[r2SCAN+rVV10] tetragonal BaTiO3 [P4mm]: unit-cell volume (Z = 1) = 64.00 Å³
[r²SCAN] Fe2MnSi [Fm-3m]: unit-cell volume (16 atoms) = 172.8 Å³
[r²SCAN] gadolinium platinum phosphide GdPtP [P-6m2, no. 187]: unit-cell volume = 58.26 Å³, number of atoms in the cell = 3
[r²SCAN] MgV2O5(SO4) [P4/nmm, no. 129]: unit-cell volume = 371.8 Å³, number of formula units Z = 2
[GGA-PBEsol] molybdenum boride MoB2 [P6_3/mmc, no. 194]: unit-cell volume (12 atoms) = 108.1 Å³
[optB88-vdW] Sn3S2Se [P-3m1, no. 164]: unit-cell volume = 155.2 Å³, number of atoms in the cell = 6, volume per atom = 25.87 Å³
[r²SCAN] cadmium telluride CdTe [P4_2/mnm, no. 136]: unit-cell volume (Z = 4) = 294.5 Å³
[r²SCAN] Ge3O4 [Pbam, no. 55]: unit-cell volume = 181.7 Å³, number of atoms in the cell = 14
[r²SCAN] Y2Cu2In [Immm]: unit-cell volume = 211.1 Å³, number of atoms in the cell = 10
[r²SCAN] intermetallic Hf2Ag5Au3 [Amm2, no. 38]: unit-cell volume (Z = 2) = 363.5 Å³, volume per atom = 18.17 Å³
[vdW-DF-C09] BaInSiH [P3m1]: unit-cell volume (Z = 1) = 91.04 Å³
[PET-OMat-S (machine-learned potential)] intermetallic BaCu2Sn2 [P4/nmm, no. 129]: unit-cell volume (Z = 2) = 240.4 Å³